When trigonal MnGdSbO6 [P312, #149] is calculated with r2SCAN+U, the formation energy relative to the convex hull is 0.0 meV/atom, the density ρ is 6.39 g/cm³ and the SOC-corrected formation energy is -2.409 eV per atom.

We ran DFT (r2SCAN) on the (01-11) surface plane of trigonal Cu2Mg2Sr3As4 [P-3m1, #164] (terminated by Sr (out of SrAs), with Cu, As (out of SrAs) and As beneath) and found that its shift of the outer Sr atoms toward the vacuum, relative to the slab midplane is -0.28 angstrom.

We ran DFT (r2SCAN) on Hg3CdS2Se2 [Cmm2] (remark: without LO-TO splitting) and found that its maximum zone-center phonon frequency (no LO-TO splitting) is 261 cm^-1.

When monoclinic In3BiS4 [Cc, #9] is calculated with r2SCAN+rVV10, the calculated lowest direct energy gap with spin–orbit effects is 0.78 eV.